| compound | space group | system | theory | remark | result |
|---|---|---|---|---|---|
| Hf4InS8 | R-3m, #166 | - | r2SCAN+rVV10 | - | E_form -1.63 eV per atom |
| KMnThS3 | Cmcm | - | HSE06 | - | theoretical E_g (one spin channel) 2.97 eV |
| Pd7ScTe2 | I4/mmm, #139 | - | r2SCAN | - | R(450 nm) 52 %; R(550 nm) 58 %; R(633 nm) 59 %; R(650 nm) 59 % |
| TiTb2O5 | Pnma, #62 | - | r2SCAN | - | average Tb Bader charge 2.22 e; average Ti Bader charge 2.28 e; average O Bader charge -1.34 e |
| BiAgSrBa | F-43m, #216 | - | r2SCAN+rVV10 and r2SCAN | - | single-crystal elastic constant C11 65.2 GPa; single-crystal elastic constant C12 17.6 GPa; single-crystal elastic constant C44 17.5 GPa |
| In4Au2Eu | Pnma, #62 | - | r2SCAN | - | electronic density of states at the Fermi level N(E_F) 0.41 per eV per atom |
| BaCa2Zn2Ge2 | R-3m | - | r2SCAN | - | bulk modulus B 40 GPa |
| K2GeI6O18 | R-3, #148 | - | HSE06 | - | theoretical band gap 4.53 eV |
| SnZr4N3 | P63/mmc, #194 | - | r2SCAN | - | Zr 4d partial density of states at the Fermi level per eV per Zr atom 0.54; Sn 5s partial density of states at the Fermi level per eV per Sn atom 0.046; Sn 5p partial density of states at the Fermi level per eV per Sn atom 0.26; N 2p partial density of states at the Fermi level per eV per N atom 0.10 |
| RuNi5 | Cmmm, #65 | - | r2SCAN + SOC | - | magnetocrystalline anisotropy constant 1.47 MJ/m³; MCA energy 0.10 meV per magnetic atom; anisotropy field B_a 3.8 T; hardness parameter κ 1.41; theoretical maximum energy product 186 kJ/m³; spin magnetization 0.97 T |
| AgPdF4 | C2/c, #15 | - | LDA | - | density of electronic states g(E) within roughly 0.4 eV on either side of the Fermi level 0.540 states/eV per atom |
| RhNbGe | Pnma, #62 | - | r2SCAN | - | single-crystal elastic constant C11 322 GPa; single-crystal elastic constant C12 177 GPa; single-crystal elastic constant C13 142 GPa; single-crystal elastic constant C22 304 GPa; single-crystal elastic constant C23 176 GPa; single-crystal elastic constant C33 380 GPa |
| KBeAlH6 | P312 | - | HSE06 | - | theoretical minimum direct band gap 3.66 eV; theoretical band gap in the presence of spin-orbit coupling 3.66 eV |
| Hf2MgLu5N8 | C2/m, #12 | - | OFR2 | - | mean atomic volume 12.3 Å³/atom |
| CaMg6MnO8 | P4/mmm | - | r2SCAN+U | - | d_NN(Mn–O) 2.09 Å; d_NN(Mg–O) 2.12 Å; d_NN(Ca–O) 2.18 Å |
| CuRh2Ge | Fm-3m, #225 | - | PET-OMat-S (machine-learned potential) | without LO-TO splitting | top zone-centre optical mode 221 1/cm |
| ScLaSr2O5 | C2/m, #12 | - | r2SCAN | - | magnetic moment per atom 0.00 μ_B/atom |
| Tl5Cd2Cl12 | C2/m | - | r2SCAN+rVV10 | - | volume magnetization μ_0M 0.022 T; Fermi-level spin polarization -65 % |
| MgYGaSn | Pmmm | - | MACE-MPA-0 (machine-learned potential) | - | lowest q = 0 optical phonon frequency ν_opt (minus sign if imaginary) 76.83 1/cm |
| LiSbO3 | R-3c | - | vdW-DF | - | directionally averaged hole effective mass (harmonic mean) 2.494 m₀ |
| NpAc3N4 | Pmn21, #31 | - | r2SCAN | - | average atomic basin volume of actinium from Bader analysis 27.1 Å^3; average atomic basin volume of neptunium from Bader analysis 24.6 Å^3; average atomic basin volume of nitrogen from Bader analysis 20.1 Å^3 |
| FePdTeO6 | P42nm | (101) surface, ending in FeO over O, from the bulk band edges | HSE06 | - | E_vac − E_CBM 4.90 eV |
| film of TaIr3(100) [Pm-3m] on BaSrTi2O6(110) [I4mm] [perovskite (100)] | - | - | r2SCAN+rVV10 | - | shortest film–substrate distance 2.05 Å; interfacial dipole 0.72 eV |
| MoN2 | P-6m2, #187 | mobile electrons | r2SCAN + SOC | The undoped crystal's own electrons and holes change the coefficient by 10 μV/K or more up to 10¹⁸ per cm³ at 900 K, and the second set's often at heavier doping and lower temperature too. Those values hang on the gap, and on giving electrons and holes the same relaxation time. r2SCAN usually makes a gap too narrow. HSE06 gives these bands a gap of 1.17 eV | S at carrier concentration 1e+18 cm⁻³ and T = 300 K -524 μV K⁻¹; S at carrier concentration 1e+19 cm⁻³ and T = 300 K -329 μV K⁻¹; S at carrier concentration 1e+20 cm⁻³ and T = 300 K -162 μV K⁻¹; S at carrier concentration 1e+21 cm⁻³ and T = 300 K -86 μV K⁻¹ |